Calculated properties

| crystal | space group | method | result |
|---|---|---|---|
| GaAl3P2Sb2 | Cm | HSEsol+SOC | unit cell volume 384.0 Å³; number of formula units Z 2 |
| ZnRhSi₂ | Pmmn, orthorhombic | PET-OMat-S (machine-learned potential) | unit cell volume (Z = 2) 118.3 Å³ |